Simulation summary

Crystal & Space group & Case & Functional & Theoretical gap at face [eV] \\
\hline
BaLa2NiO5 & Immm & (100) surface, ending in BaLa2NiO5 over BaLa2NiO5 & r2SCAN+U & 2.59 \\
(011)-oriented Al2BaSe4 surface & #66 & outermost layer 2 Se, subsurface BaAl2 & r2SCAN+rVV10 & 3.32 \\
(001)-oriented C2H8Br3CuNO surface & #2 & outermost layer Br, subsurface H and Cu & r2SCAN+rVV10 & 0.79 \\
Ag2Cr2O7 (silver bichromate) & #2 & (100) slab, outermost layer O, subsurface O and O & r²SCAN & 1.46 \\
(110)-oriented C6H18N2O6S2Zn surface & #15 & outermost layer H, subsurface C, O (out of HO), H (out of HO), Zn and S & r2SCAN+rVV10 & 0.00 \\
(010)-oriented AgAlSeTe surface & #9 & outermost layer AgTe, subsurface AlSe & r2SCAN+rVV10 & 1.67 \\